Simulation summary

[r2SCAN+rVV10] orthorhombic Sr2In2O5 (100)/tetragonal AlInP2 (100) [zincblende (110)] interface: shortest distance across = 1.65 Å
[r2SCAN+rVV10] tetragonal HfSiS (001)/pyrochlore Gd2Ti2O7 (100) interface: shortest distance across = 2.13 Å, interface dipole = -0.17 eV
[r2SCAN+rVV10] tetragonal MnIr (110)/monoclinic LuNbO4 (010) interface: shortest distance across = 1.93 Å, interface dipole = 0.541 eV
[r2SCAN+rVV10] tetragonal AgIn5Se8 (001)/cubic C (100) interface: shortest distance across = 1.78 Å